Calculated properties

Task: estimate the DFT-r2SCAN result for HfCrPt$_{4}$ (space group Pmmm) (at the lattice parameters of HfMoPt$_{4}$).
Answer: magnetic moment 0.49 μ_B/atom